DFT results

Task: estimate the r2SCAN+rVV10 result for In5Bi2Te (Cm).
Answer: E_form -0.1 eV/atom

Q: What does DFT (r2SCAN) give for Sm2O2Se (P-3m1)?
A: The maximum polar-mode LO frequency ωLO is 545 1/cm.

Q: What does r2SCAN+rVV10 shifted to the HSE06 gap give for K2N2Se (C2/c)?
A: The long-wavelength index of refraction is 2.03, the optical permittivity ε_opt is 4.13, the refractive index at a wavelength of 589 nm is 2.29, the Δn (long-wavelength limit) is 0.042, the optical anisotropy Δn (589 nm) is 0.018 and the reciprocal dispersive power is 3.7.

Task: estimate the PBEsol + spin-orbit coupling result for BaIrP (P213).
Answer: λ 0.37, percentage of the electron-phonon coupling constant λ from the three lowest branches 15 %, superconducting transition temperature 0.14 K, anisotropic Tc 0.15 K, Tc^McMillan 0.17 K and Tc (Allen-Dynes) 0.18 K

Task: estimate the DFT (r2SCAN) result for La2Ni3Zn5 (P-4m2).
Answer: unscreened Drude plasma energy 4.43 eV, lowest bare plasma energy over all polarisations 2.00 eV, first (lowest) plasmon energy 12.37 eV, plasmonic quality factor −ε1/ε2 at 633 nm 0.56, opaque-surface solar absorptance α_sol 33 % and daylight transmission at 10 nm thickness 26 %

Q: What does HISS give for the (100) AgCu6 surface (Immm) (t_film = 6.6 Å)?
A: The calculated band-gap energy is 0.0 eV.

Q: What does DD-RSH-CAM give for indium substituting for cadmium in Ag2CdSiSe4 (I-42m) (remark: further charges may be stable)?
A: The (1-/1+) transition level above the valence band is 1.72 eV and the (1-/1+) transition level below the conduction band is 0.07 eV.

Q: What does hybrid DFT (HSE06) give for Na3Rh3TiS8 (R-3m)?
A: The calculated smallest valence-to-conduction band separation at the same k-point is 1.78 eV and the calculated band gap including spin-orbit coupling is 1.78 eV.

Q: What does r2SCAN+rVV10 give for Cs2PtBr3Cl (Amm2)?
A: The E_form is -1.4 eV/atom.

Task: estimate the DFT (r2SCAN) result for Ba2CaPd3O6 (Fmmm).
Answer: cv at 298 K 0.340 J/(g K)

Task: estimate the r2SCAN+rVV10 result for a-(Ti0.88Zr0.12)O2 (remark: a learned potential made the glass).
Answer: Cahill minimum lattice thermal conductivity at 300 K 1.2 W/m-K, Cahill minimum lattice thermal conductivity κ_min at high temperature 1.5 W/m-K, longitudinal sound velocity 6.65 km s⁻¹ and transverse sound velocity 3.53 km s⁻¹

Task: estimate the hybrid DFT (HSE06) result for aluminum substituting for lanthanum neighboring nitrogen substituting for oxygen in hexagonal lanthanum(III) oxide (P-3m1).
Answer: spin magnetic moment in the +4 charge state 1 Bohr magnetons, spin magnetic moment in the +2 charge state 1 Bohr magnetons and spin magnetic moment in the -1 charge state 0 Bohr magnetons

Task: estimate the DFT (PBEsol) result for Zn2Hf7O16 (R-3).
Answer: calculated lowest direct band-gap energy E_dir 3.160 eV

Task: estimate the DFT (r2SCAN) result for LaRh2Sn2 (P4/nmm).
Answer: free-carrier plasma frequency 4.0 eV, ⟨v_F²⟩^(1/2) 0.45 ×10⁶ m/s, Allen–Dynes logarithmically averaged phonon energy 9.4 meV, Allen–Dynes root-mean-square phonon frequency ω2 12 meV, λ⟨ω²⟩ 78 meV² and phonon energy ħω where cumulative λ(ω) reaches λ/2 9.1 meV

Q: What does the RPA on formation and cohesion (on r2SCAN's orbitals) give for CaMg2P2 (P-3m1)?
A: The RPA cohesive energy is 3.35 eV/atom and the energy of formation from the elements within the RPA is -1.15 eV/atom.

Q: What does DFT (r2SCAN) give for Hf2Zr2Co2In5 (P2/m)?
A: The elastic tensor component C44 is 75.8 GPa, the elastic tensor component C55 is 54.8 GPa, the elastic tensor component C66 is 74.8 GPa, the elastic tensor component C15 is -12.1 GPa, the elastic tensor component C25 is 5.4 GPa and the elastic tensor component C35 is 4.5 GPa.